r2SCAN+rVV10 run on amorphous 69HfO2·17Al2O3·14ZrO2 (remark: a learned potential made the glass; this method failed its lab check; its conductivities tend to be low) finished: κAF at 300 K = 0.865 W/mK, thermal diffusivity α at 300 K = 0.341 mm²/s
DFT (r2SCAN) run on tetragonal YTiRu2 [P4/mmm] (remark: metallic, and in good metals electrons carry most of the heat) finished: κel at 300 K from the Wiedemann–Franz relation = 130 W/mK, Pugh's ductility index (B/G) = 2.42, compressional wave velocity = 5.49 km s⁻¹, transverse sound velocity = 2.83 km s⁻¹, mean acoustic wave velocity = 3.17 km s⁻¹, Debye temperature (ΘD) = 368 K, glass limit of κ_lat = 0.94 W/mK
PBE0 run on low quartz (silicon(IV) oxide), substitutional C on the O site (C_O) finished: metastable (+2/+1) thermodynamic transition level above the valence band edge = 2.62 eV, metastable (+1/0) thermodynamic transition level above the valence band edge = 2.08 eV
DFT (r2SCAN) run on rhombohedral Zr2Ir3Ge [R-3m] finished: reflectance trough wavelength = 420 nm, reflectance at the dip minimum = 47 %
AM05 run on monoclinic Na5BiO5 [C2/m] finished: electron band mass = 0.38 m0
DFT (r2SCAN) run on rhombohedral Co2NiAl4 [R-3m] finished: unsigned quadrupole coupling constant (QCC) of Ni = 1.90 MHz, highest-frequency Ni NQR line = 0.949 MHz
PBEsol0 run on trigonal ZrHfSnSe6 [P3m1] finished: theoretical electronic band gap = 1.7 eV
hybrid DFT (HSE06) run on tetragonal GdCuOSe [P4/nmm], under uniaxial strain of +2.25% in the [100] direction, other dimensions fixed finished: largest atomic spin magnetic moment = 6.933 Bohr magnetons, strain energy per atom = 4.607 meV atom⁻¹, uniaxial stress (tension positive) = 3.805 GPa
r2SCAN with HSE06 band edges run on wurtzite-stannite Cu2ZnGeS4 [Pmn21], Zn on Cu's site, in the growth that favours it most finished: formation energy E_f of the defect with charge +1 for a Fermi level at the top of the valence band = -0.20 eV
DFT (LDA) run on hexagonal Al5Zn [P-6m2] finished: mean atomic volume = 15 Å³/atom
DFT (r2SCAN) run on monoclinic GaAl2N2P [Cm], biaxial ε∥ = +1.2%, (100) plane finished: lowest optical phonon frequency at Γ (imaginary shown as negative) = 166.4 cm^-1, κl,avg (300 K) = 46.40 W/mK, direction-averaged lattice contribution to the thermal conductivity at 300 K with every element isotopically pure = 47.83 W/mK
DFT (PBEsol) run on tetragonal Rh2CoSb [I4/mmm], (100) slab, 5.9 Å thick film finished: net spin moment = 0.5 Bohr magnetons per atom
DFT (r2SCAN) run on hexagonal LaYPt4In2 [P-6m2] finished: small-sphere absorption in water over the 400–700 nm range = 23 μm²/μm³, small-sphere absorption in water over the 700–1350 nm range = 5.7 μm²/μm³
DFT (r2SCAN) run on cubic Rb2NaZnF6 [Fm-3m] finished: Rb 4p PDOS per atom integrated over occupied states = 6.0, centre of gravity of the occupied Rb 4p states with respect to the Fermi energy = -7.19 eV, Zn 3d PDOS per atom integrated over occupied states = 9.7, centre of gravity of the occupied Zn 3d states with respect to the Fermi energy = -4.61 eV, F 2p PDOS per atom integrated over occupied states = 5.7, centre of gravity of the occupied F 2p states with respect to the Fermi energy = -1.72 eV
DFT (r2SCAN) run on rhombohedral MgCoSb [R-3m] finished: volume dependence of the magnetic moment, ∂ln m/∂ln V = 2.83, bulk modulus (K) = 77.6 GPa
DFT (PBEsol) run on tetragonal Rh2NiIn4 [I4/mmm] finished: lowest optical phonon frequency at Γ (imaginary shown as negative) = 36.98 cm^-1, ab-plane electron-phonon resistivity at 300 K = 14.98 micro-ohm cm, ρph(300 K) along c = 23.37 micro-ohm cm, electron-phonon coupling parameter = 0.384, electron MFP at 300 K = 7.953 nm
DFT (r2SCAN) run on LiAm(CN2)2 [P21/m] finished: net spin moment = 0.8 Bohr magnetons per atom
rev-vdW-DF2 run on rhombohedral hafnium(IV) selenide [R-3m], under 2 GPa pressure finished: lowest optical phonon frequency at Γ (imaginary shown as negative) = 100.1 cm^-1
DFT (r2SCAN) run on tetragonal Fe3Ni2 [P4/mmm] finished: net spin moment = 1.9 Bohr magnetons per atom; vs lab value: Fe0.6Ni0.4 (alloy, Fm-3m): saturation moment per atom 1.82 μB
r2SCAN + spin-orbit coupling run on orthorhombic CaFe2AsN [Cmcm] finished: magnetocrystalline anisotropy energy per unit volume = 2.15 MJ/m³, magnetic anisotropy energy (MAE) = 0.48 meV per magnetic atom
r2SCAN+rVV10 run on amorphous In18Ge31Te10S41 (remark: a learned potential made the glass) finished: harmonic specific heat at 100 K = 0.231 J/(g K), harmonic specific heat at 150 K = 0.285 J/(g K), harmonic specific heat at 200 K = 0.312 J/(g K), harmonic specific heat at 250 K = 0.328 J/(g K), harmonic specific heat at 300 K = 0.337 J/(g K), harmonic specific heat at 400 K = 0.347 J/(g K)
DFT (r2SCAN) run on half-Heusler ScNiSb finished: pressure shift rate of the highest-frequency vibrational mode = 4.0 cm-1/GPa, Grüneisen parameter of the highest-frequency mode = 1.83, lowest mode gamma of vibrations at 50 cm-1 or higher = 1.83, bulk modulus B = 113 GPa
DFT (r2SCAN) run on tetragonal SrIrAlSi2 [I-4m2] finished: interband part of Im ε(ω) at a photon energy of 3 eV = 13, interband part of Im ε(ω) at a photon energy of 5 eV = 8.4
DFT (r2SCAN) run on tetragonal Ti2Mo2Ni [I4/mmm] finished: interband part of Im ε(ω) at a photon energy of 0.5 eV = 83, interband part of Im ε(ω) at a photon energy of 0.75 eV = 69, interband part of Im ε(ω) at a photon energy of 1 eV = 49, interband part of Im ε(ω) at a photon energy of 1.25 eV = 39, interband part of Im ε(ω) at a photon energy of 1.5 eV = 34, interband part of Im ε(ω) at a photon energy of 2 eV = 34